Computed values

According to r2SCAN+U, CuCr2O7 (C2/c, no. 15) has a unit cell volume of 574.0 Å³ and a number of atoms in the cell of 40.

At the SevenNet-l3i5 (machine-learned potential) level, Ir4N (Pm-3m) shows a unit cell volume of 68.19 Å³, a number of atoms in the cell of 5 and a volume per atom of 13.64 Å³.

According to rigid-ion Morse (force field), Sr3GeO5 (P-43m, no. 215) has a volume of the unit cell (9 atoms) of 156.3 Å³.

According to r²SCAN, KBe4P3 (P4/mmm, no. 123) has a unit cell volume (Z = 1) of 125.7 Å³.

At the PBE+D3(BJ) level, wurtzite InAs shows a conventional cell volume (Z = 2) of 113.6 Å³ and a volume per atom of 28.41 Å³.

According to r2SCAN+rVV10, Ba4Pd (P2/m) has a unit cell volume (Z = 1) of 262.6 Å³.

At the r²SCAN level, K3Ta3O6(BO3)2 (P-62m, no. 189) shows a unit-cell volume of 262.0 Å³ and a number of formula units Z of 1.

At the r²SCAN level, Ti2Au6Zn (C2/m, no. 12) shows a conventional cell volume of 302.0 Å³ and a number of formula units Z of 2.

According to r²SCAN, CdHg2Zn3S6 (Pmm2, no. 25) has a unit cell volume (Z = 1) of 269.9 Å³.

According to r²SCAN, HfV2N (P4/nmm, no. 129) has a volume of the conventional unit cell of 101.9 Å³ and a number of formula units Z of 2.

According to rVV10, GeSb2Te4 (R3m, no. 160) has a cell volume V (hexagonal axes, 21 atoms) of 688.0 Å³.

At the r²SCAN level, Ag2PbSSe2 (Cmc21, no. 36) shows a unit cell volume (24 atoms) of 664.3 Å³.

According to mBEEF, Cu2NiAl3 (P4/mmm, no. 123) has a unit cell volume (6 atoms) of 74.21 Å³ and a volume per atom of 12.37 Å³.

According to rVV10, WMo3SSe7 (P3m1, no. 156) has a conventional cell volume of 251.7 Å³ and a number of formula units Z of 1.

At the PET-MAD-S 1.6+D3(BJ) (machine-learned potential) level, BaSr2CaTe4 (P2/m, no. 10) shows a cell volume V of 296.7 Å³ and a number of formula units Z of 1.

At the HSE06 level, ScLa (P-3m1, no. 164) shows a cell volume V (Z = 2) of 126.0 Å³ and a volume per atom of 31.50 Å³.